Calculations on ScAgOSe [P4/nmm] with SevenNet-l3i5 (machine-learned potential) yield a lowest optical phonon at the zone centre (negative if imaginary) of -45.56 cm⁻¹.